Calculated properties

Q: What does r2SCAN give for BBa2Ir2Si2 (C2/m, #12)?
A: The resistivity times mean free path along worst axis is 67.1 ×10⁻¹⁶ Ω m².

Q: What does r2SCAN give for Ga2MgPd4Sc (R-3m, #166)?
A: The resistivity times mean free path along worst axis is 16.9 ×10⁻¹⁶ Ω m².